| Formula | Symmetry | Case | Functional | Remark | Result |
|---|---|---|---|---|---|
| Y2InCu3O6 | C2/m | - | r2SCAN | doubtful | directionally averaged hole effective mass (harmonic mean) 2.649 m_e |
| ZnAl2O4 spinel | Fd-3m | uniaxially strained by +1% along [110], zero transverse strain | PBEsol | doubtful | directionally averaged hole effective mass (harmonic mean) 0.943 m_e |
| ordered In0.5Al0.5Se | P-1 | - | PBEsol | - | directionally averaged hole effective mass (harmonic mean) 0.320 m_e; isotropic shear modulus μ (Hill approximation) 12.50 GPa; VRH-averaged elastic modulus E 31.60 GPa; Hill-averaged Poisson ratio 0.264; longitudinal sound speed in the polycrystalline material 2.845 km s⁻¹ |
| CsAlTe2 | C2/c | - | PBEsol | - | directionally averaged hole effective mass (harmonic mean) 0.774 m_e; isotropic shear modulus μ (Hill approximation) 5.92 GPa; VRH-averaged elastic modulus E 15.20 GPa; Hill-averaged Poisson ratio 0.284; longitudinal sound speed in the polycrystalline material 2.119 km s⁻¹; polycrystalline transverse sound velocity 1.165 km s⁻¹ |